A freestanding sheet of ordered SnSe0.5Te0.5 (-2.4% in-plane biaxial strain) was studied in r2SCAN-L, where its electron affinity equals 3.4 eV.

Within DFT-PBEsol, cubic Ag1 In1 Pt1 Sc1(110) in F-43m, No. 216 (7.0-Å-thick slab) is found to have a vacuum work function of 4.2 eV.

tetragonal Cu4 Rh1 Sc5 in P4/mmm, No. 123 was studied in DFT-r2SCAN, where its Drude plasma energy ħΩ_p equals 4.81 eV, its vF,rms equals 4.91 ×10⁵ m/s, its interconnect figure of merit ρλ equals 10.9 ×10⁻¹⁶ Ω m², its smallest intraband plasma frequency equals 4.29 eV, its maximum plasma energy ħω_p equals 5.04 eV and its resistivity × MFP along the best axis equals 9.77 ×10⁻¹⁶ Ω m².

monoclinic Cs2 F6 Mn1 Na1 in C2/m, No. 12 was studied in r2SCAN+U, where its upper limit of the phonon spectrum equals 591 cm^-1, its highest long-wavelength LO phonon frequency ωLO equals 591 cm^-1, its average phonon frequency equals 213 cm^-1, its TD derived from the average phonon frequency equals 408 K, its largest gap in the phonon spectrum equals 102 cm^-1 and its zero-point energy equals 39.6 meV atom⁻¹.